Simulation summary

MEAM (force field) gives monoclinic Ni3Fe2Mn (#12) a lowest optical-branch frequency at the BZ center (negative for an imaginary mode) of 130.5 cm⁻¹.